Within PBEsol0, rhombohedral RbCrS2 (rubidium chromium sulfide) (space group R3m) (under biaxial strain of +2% in the (10-10) plane) is found to have a net magnetic moment μ of 0.8 μB per atom. EuY3(PO4)4 (space group Cm) was studied in r²SCAN, where its net magnetic moment μ equals 0.0 μB per atom.